{"formula": "ZnBeSiO4", "sg": "R3", "case": "(11-20) surface", "xc": "r2SCAN", "surface energy σ [J m-2]": 1.4}
{"formula": "Ba3Au2Si4", "sg": "C2/m", "xc": "r2SCAN", "unscreened free-carrier plasma energy ħω_p [eV]": 3.00, "smallest principal Drude plasma energy ħω_p [eV]": 1.46, "lowest volume plasmon energy Ep [eV]": 11.20, "total solar absorptance of an opaque surface [%]": 57, "light transmittance τv of a 10 nm layer [%]": 48, "hyperbolic spectral bandwidth Δ(ħω) [eV]": 0.00}